DFT results

crystal  symmetry  functional  result
AuNb2Ta3  P4/mmm  DFT-r2SCAN  imaginary part of the dielectric constant due to interband transitions at 3 eV 16; imaginary part of the dielectric constant due to interband transitions at 5 eV 16
PtRhY2  P4/mmm  DFT-r2SCAN  imaginary part of the dielectric constant due to interband transitions at 3 eV 7.3; imaginary part of the dielectric constant due to interband transitions at 5 eV 9.7
Zr2AsTe  P63/mmc  DFT-r2SCAN  imaginary part of the dielectric constant due to interband transitions at 0.5 eV 27; imaginary part of the dielectric constant due to interband transitions at 0.75 eV 40; imaginary part of the dielectric constant due to interband transitions at 1 eV 35; imaginary part of the dielectric constant due to interband transitions at 1.25 eV 20; imaginary part of the dielectric constant due to interband transitions at 1.5 eV 13; imaginary part of the dielectric constant due to interband transitions at 2 eV 13
InZrCu2  P6_3/mmc  DFT-r2SCAN  imaginary part of the dielectric constant due to interband transitions at 3 eV 17; imaginary part of the dielectric constant due to interband transitions at 5 eV 11